Simulation summary

FeCoPt [Imm2, No. 44] / GGA-PBEsol / unit cell volume (6 atoms): 74.56 Å³
B2 RhHf / AM05 / unit cell volume: 33.44 Å³ / number of atoms in the cell: 2
AuRhSe2 [R-3m, No. 166] / r²SCAN / unit cell volume (hexagonal axes, Z = 3): 263.8 Å³ / volume per atom: 21.98 Å³
GeSi7 [Pm, No. 6] / GGA-PBEsol / unit cell volume (8 atoms): 162.6 Å³
C22H18N4O6S2 [P2_1/c, No. 14] / r2SCAN+D3(BJ)-ATM / unit cell volume: 1023 Å³ / number of atoms in the cell: 104
Ir6PtB3 [R3m] / GGA-PBEsol / unit cell volume (hexagonal axes, Z = 3): 360.3 Å³ / volume per atom: 12.01 Å³
MnZn2O3 [Cm, No. 8] / GGA-PBEsol / unit cell volume: 145.0 Å³ / number of formula units Z: 2
La2HfZn3In6 [C2/m, No. 12] / r²SCAN / unit cell volume: 558.7 Å³ / number of formula units Z: 2 / volume per atom: 23.28 Å³
C12H10Cl2N2Zn [P-1, No. 2] / r2SCAN+rVV10 / unit cell volume (54 atoms): 596.7 Å³ / volume per atom: 11.05 Å³
Nb2Ti2CN2 [Imm2] / r2SCAN+SOC / unit cell volume (14 atoms): 162.9 Å³
WMo [P4/nmm, No. 129] / GGA-PBE / unit cell volume: 64.17 Å³ / number of formula units Z: 2
wurtzite CuCl [P6_3mc, No. 186] / revPBE / unit cell volume: 86.68 Å³ / number of formula units Z: 2 / volume per atom: 21.67 Å³
LaPdPt2Ga2 [Cmmm, No. 65] / r²SCAN / unit cell volume (Z = 2): 219.6 Å³
W2Se3S [Cm, No. 8] / r2SCAN+rVV10 / unit cell volume: 483.2 Å³ / number of formula units Z: 4
CsRbPdH4 [Pmmm, No. 47] / N12 / unit cell volume (Z = 1): 158.5 Å³
Pt4Si [P4/nmm, No. 129] / r²SCAN / unit cell volume: 153.9 Å³ / number of formula units Z: 2
Ba2YScO5 [Cmc21] / r²SCAN / unit cell volume: 595.8 Å³ / number of atoms in the cell: 36
Nb2Co8NiTi [P3m1, No. 156] / GGA-PBEsol / unit cell volume (12 atoms): 139.4 Å³ / volume per atom: 11.62 Å³
Mn3Co6Al2Sb [P-3m1] / GGA-PBE / unit cell volume: 146.8 Å³ / number of atoms in the cell: 12 / volume per atom: 12.23 Å³
Ba2HoTaO6 [Fm-3m] / r²SCAN / unit cell volume: 600.4 Å³ / number of formula units Z: 4
antifluorite Li2S / GGA-PBE / unit cell volume: 186.2 Å³ / number of atoms in the cell: 12
LiTl2U2S6 [C2/m] / r2SCAN+rVV10 / unit cell volume: 600.6 Å³ / number of formula units Z: 2 / volume per atom: 27.30 Å³
MnPdTe [F-43m, No. 216] / GGA-PBE / unit cell volume (Z = 4): 253.1 Å³ / volume per atom: 21.09 Å³
SnGe7 [Cm] / GGA-PBEsol / unit cell volume: 387.1 Å³ / number of atoms in the cell: 16
Mg4RhPd2Au [R-3m, No. 166] / HSE / unit cell volume (hexagonal axes): 381.5 Å³ / number of formula units Z: 3
K2ReF6 [P-3m1] / r²SCAN / unit cell volume: 134.2 Å³ / number of formula units Z: 1
CoNi3S4 [P-43m, No. 215] / r2SCAN+rVV10 / unit cell volume: 128.7 Å³ / number of atoms in the cell: 8 / volume per atom: 16.09 Å³
CaSmAlO4 [I4mm, No. 107] / r2SCAN+rVV10 / unit cell volume (Z = 2): 159.6 Å³
TlWSe2Cl [Pca2_1, No. 29] / r²SCAN / unit cell volume: 513.4 Å³ / number of atoms in the cell: 20
InP [P4_2/mnm, No. 136] / r²SCAN / unit cell volume (8 atoms): 217.0 Å³
Sn3Ge [C2/m] / r²SCAN / unit cell volume (16 atoms): 513.0 Å³ / volume per atom: 32.06 Å³
BeZrSi [P6_3/mmc, No. 194] / PET-OMAD-S (machine-learned potential) / unit cell volume: 85.42 Å³ / number of atoms in the cell: 6